Cs3CuF6 (P-1) / PBEsol+U (remark: another spin order may be lower) / magnetic moment 2.0 μB per formula unit
CdMnWI7 (C2/m) / r2SCAN+U+rVV10 / magnetic moment 0.00 μB per formula unit
BaNiCl5 (Immm) / r2SCAN+U+rVV10 / magnetic moment 0.00 μB per formula unit
Li3MnCl6 (C2/m) / r2SCAN+U (remark: the magnetic order is undecided) / magnetic moment 0.00 μB per formula unit
Cs2Rb2Ge4Ta2O15 (C2) / PBEsol / magnetic moment 0.00 μB per formula unit
NbRhSb (F-43m) / r2SCAN (remark: doubtful) / magnetic moment 0.98 μB per formula unit
vanadium antimonate (VSbO4) (P21/m) / r2SCAN+rVV10 / magnetic moment 0.00 μB per formula unit
Ti53AlC27N27 (P1) / r2SCAN / magnetic moment 0.00 μB per formula unit
TmZnIn (P63/mmc) / PBEsol (remark: another spin order may be lower) / magnetic moment 1.28 μB per formula unit
RbCrW2O8 (P-3m1) / r2SCAN (remark: other calculations of this phase find no net moment) / magnetic moment 3.0 μB per formula unit
CaSc2S4 (Pnma) / r2SCAN / magnetic moment 0.00 μB per formula unit
Cu6MoO8 (R-3) / r2SCAN+U / magnetic moment 0.00 μB per formula unit